Simulation summary

PBE predicts that La2MoSbSe2 (space group P-4m2) has a unit-cell volume of 159.6 Å³ and a number of atoms in the cell of 6.
optB88-vdW predicts that zinc-blende SrO (space group F-43m) has a unit cell volume of 175.3 Å³ and a number of formula units Z of 4.
r²SCAN predicts that La2Co2Si (space group R-3m) has a unit cell volume (hexagonal axes, 15 atoms) of 350.3 Å³.
PBEsol predicts that MgCd₃Zn₂Se₆ (space group Cm) has a volume of the unit cell (24 atoms) of 621.1 Å³.